1. trigonal In3GaAl2N6 (space group #156): PET-OMat-S (machine-learned potential) unit cell volume 161.6 Å³, number of atoms in the cell 12